Simulation summary

crystal; symmetry; method; result
orthorhombic BiMnO4; Cmcm; r2SCAN+U; size of the spin moment per manganese atom with spin-orbit interaction included 1.56 Bohr magnetons
tetragonal Ac2CuO4; I4/mmm; r²SCAN; size of the spin moment per copper atom with spin-orbit interaction included 0.46 Bohr magnetons
double perovskite Ca2CrTaO6; -; r2SCAN+U; size of the spin moment per chromium atom with spin-orbit interaction included 2.40 Bohr magnetons